r2SCAN run on monoclinic PbCr4O9 (P2/c) (remark: another spin order may be lower) finished: net moment = 10.00 μB/formula unit